Computed values

Formula & Space group & Case & Theory & Result \\
\hline
Sr3Pd2Au & Cmmm & - & DFT (r2SCAN) & width of hyperbolic range 0.00 eV; mean interband ε2 from 800 to 2500 nm 17 \\
scandium nickel silicide Sc$_{2}$Ni$_{2}$Si & No. 71 & - & DFT (r2SCAN) & longest distance from Ni to its first shell of neighbours 2.770 Å \\
TiPdSi & Pnma & Nb substituting for Ti, 1 in 8 & r2SCAN-L & theoretical gap between filled and empty levels 0.000 eV \\
Ti$_{2}$Pd$_{2}$InAl intermetallic & No. 187 & - & DFT (r2SCAN) & states at the Fermi level per eV per atom of its element (Ti 3d) 1.25; states at the Fermi level per eV per atom of its element (Pd 4d) 0.22; states at the Fermi level per eV per atom of its element (In 5s) 0.028; states at the Fermi level per eV per atom of its element (In 5p) 0.33; states at the Fermi level per eV per atom of its element (Al 3p) 0.33 \\